Simulation summary

* Y5MgAl3 (space group P63/mcm): r2SCAN meta-GGA bulk modulus B 56 GPa
* Ag2CdSiSe2S2 (space group C2), F on S's site: DD-RSH-CAM (+/−) charge transition level above the VBM 1.72 eV, (+/−) charge transition level below the CBM 0.44 eV
* rhombohedral Al1 S3 Y1 (space group R-3): r2SCAN meta-GGA Y-site V_zz 0.67 ×10²¹ V/m², asymmetry parameter of the electric field gradient at Y 0.00, Al-site V_zz 0.175 ×10²¹ V/m², asymmetry parameter of the electric field gradient at Al 0.00, absolute value of eQV_zz/h at the aluminum nucleus 0.621 MHz, frequency of the uppermost Al NQR line 0.186 MHz
* tetragonal Ag1 Gd1 Mg2 (space group I4/mmm): HSE12s electronic density of states near the Fermi level (within about 0.4 eV) 0.443 states/eV per atom, max. atomic spin moment m_s 7.439 μB
* monoclinic Ba1 Mg3 N4 Ti1 (space group Cm), CB electrons: HSE06+SOC Seebeck coefficient at 300 K and a carrier concentration of 1e+18 cm⁻³ -610 μV K⁻¹, Seebeck coefficient at 300 K and a carrier concentration of 1e+19 cm⁻³ -414 μV K⁻¹, Seebeck coefficient at 300 K and a carrier concentration of 1e+20 cm⁻³ -231 μV K⁻¹, Seebeck coefficient at 300 K and a carrier concentration of 1e+21 cm⁻³ -88 μV K⁻¹
* hexagonal Mg1 Sn1 Zn1 (space group P6_3mc): r2SCAN meta-GGA CIE 1976 lightness 87, a* -1, color parameter b* 0.00, colour coordinate C* (CIELAB) 1
* monoclinic Al8 Ca1 Cd1 O14 (space group C2): HSE06 hybrid DFT bulk modulus B 131 GPa
* YAuS2 (space group R-3m), Cr on Y's site, in the growth that favours it most: r2SCAN+rVV10 with HSE06 band edges formation energy at the VBM for charge state 0 0.50 eV, formation energy at the VBM for charge state -1 2.78 eV, formation energy at the VBM for charge state -2 6.07 eV
* tetragonal La1 Sn1 Te1 (space group P4/nmm): r2SCAN+rVV10 La 5d contribution to N(E_F) in states per eV per La atom 0.60, La 4f contribution to N(E_F) in states per eV per La atom 0.085, Sn 5s contribution to N(E_F) in states per eV per Sn atom 0.034, Sn 5p contribution to N(E_F) in states per eV per Sn atom 0.76, Te 5s contribution to N(E_F) in states per eV per Te atom 0.003, Te 5p contribution to N(E_F) in states per eV per Te atom 0.25
* CeN (space group Fm-3m): optB88-vdW cell length a 5.063 Å [experiment: a = 5.021 Å (B1)]
* rhombohedral Ir2 Pd1 Rh4 (space group R-3m): r2SCAN meta-GGA enthalpy of formation 0.0 eV atom⁻¹
* SiO2(001) (P4_12_12)/Nb(100) stack: r2SCAN+rVV10 (remark: this method missed its lab check) bulk static ε_zz of the film material (z along the film normal) 3.85, bulk high-frequency dielectric constant of the film material along the film normal 2.24
* β-BiI: r2SCAN+rVV10 and r2SCAN electron Fröhlich parameter α_e 0.828, conduction-band polaron binding energy 9.3 meV, polaron effective mass m*_p (electron) 0.25 m0, average LO phonon energy 12 meV
* orthorhombic perovskite SmNiO3: r2SCAN+U energy above the hull (EAH) 0.0 meV atom⁻¹, mass per unit volume 7.79 g/cc, μ_net without 4f moments 1 μB per formula unit
* triclinic Bi6 O20 P4 Sr1 (space group P-1), excess electron self-trapped as a small polaron: r2SCAN meta-GGA E_ST 0.78 eV, level depth from the CBM (E_CBM − E) 1.96 eV, lattice distortion energy 1.18 eV
* monoclinic Al4 Mo1 (space group Cm): r2SCAN meta-GGA second-order elastic constant C11 262 GPa, second-order elastic constant C12 64.9 GPa, second-order elastic constant C13 45.4 GPa, second-order elastic constant C22 239 GPa, second-order elastic constant C23 57.7 GPa, second-order elastic constant C33 247 GPa
* tetragonal B4 Ni1 Sm1 (space group I4/mmm): r2SCAN meta-GGA bulk modulus B 194 GPa
* tin germanium zinc aluminum oxide glass (Ge/(Sn+Ge+Zn+Al) = 0.18, Zn/(Sn+Ge+Zn+Al) = 0.09, Al/(Sn+Ge+Zn+Al) = 0.06): r2SCAN+rVV10 (remark: a learned potential made the glass) mean Z*_Al 2.95 e, mean Z*_Ge 3.69 e, mean Z*_O -2.02 e, mean Z*_Sn 4.11 e, mean Z*_Zn 2.31 e
* rhombohedral Ag1 Co1 Se2 (space group R3m): r2SCAN shifted to the HSE06 gap theoretical absorption onset energy minus bandgap 0.85 eV, lowest photon energy with direct absorption coefficient α_dir ≥ 10 μm⁻¹ 1.67 eV, direct-transition absorption coefficient α(589 nm) 36 per μm, photovoltaic efficiency limit of a 0.5 μm film from direct optical transitions 10.6 %
* trigonal ordered Sn0.1875Ge0.75Si0.0625 (space group P3m1), neutral vacant Sn site (site 3 of 3), 48-atom supercell, referenced to the pure elements: SevenNet-0 (machine-learned potential) defect formation enthalpy ΔH_f 0.9 eV
* TiSe2(0001)/Cu2GeS3(010) stack: r2SCAN+rVV10 shortest nearest-neighbor distance across the interface 2.88 Å, interfacial dipole 0.520 eV
* monoclinic Ir1 Ru5 V2 (space group Cm): r2SCAN meta-GGA enthalpy of formation -0.2 eV atom⁻¹
* hexagonal Ag1 As2 Ba2 Cu1 (space group P-6m2): DFT (PBEsol) lowest zone-center optical phonon frequency (negative if imaginary) 69.03 1/cm
* Si3N2 glass (ρ = 2.742 g/cm³): r2SCAN+rVV10 (remark: a learned potential made the glass) Cahill-Pohl minimum thermal conductivity at 300 K 1.4 W m-1 K-1, Cahill-Pohl minimum thermal conductivity at high temperature 1.9 W m-1 K-1, P-wave velocity V_P 9.23 km/s, shear wave velocity 5.36 km/s